Calculated properties

- tetragonal SrRhCuGe2 (I-4m2): MACE-MPA-0 (machine-learned potential) (remark: without LO-TO splitting) highest-frequency Γ mode without LO–TO splitting 189 cm^-1
- MgZnO2 (I41/amd), on the lattice of MgNiO2: MACE-MPA-0 (machine-learned potential) (remark: without LO-TO splitting) highest-frequency Γ mode without LO–TO splitting 498 cm^-1
- BaCaMgSbAs (Cmc21): r2SCAN+rVV10 (remark: without LO-TO splitting) highest-frequency Γ mode without LO–TO splitting 286 cm^-1
- tetragonal AgZn2InS4 (I-42m): r²SCAN (remark: without LO-TO splitting) highest-frequency Γ mode without LO–TO splitting 334 cm^-1
- AgIn3As2S2 (P-4m2), at 3 GPa: GGA-PBEsol (remark: without LO-TO splitting) highest-frequency Γ mode without LO–TO splitting 299 cm^-1
- tetragonal CaY2Cu2Au (I4mm), cell parameters taken from CaY2Pt2Au: MACE-MPA-0 (machine-learned potential) (remark: without LO-TO splitting) highest-frequency Γ mode without LO–TO splitting 183 cm^-1
- orthorhombic Cu2HgGeSe2S2 (Fmm2): r²SCAN (remark: without LO-TO splitting) highest-frequency Γ mode without LO–TO splitting 338 cm^-1
- rhombohedral HgZn4Te5 (R3m), [1-100] axis strained by +3%, remaining dimensions unchanged: r²SCAN (remark: without LO-TO splitting) highest-frequency Γ mode without LO–TO splitting 189 cm^-1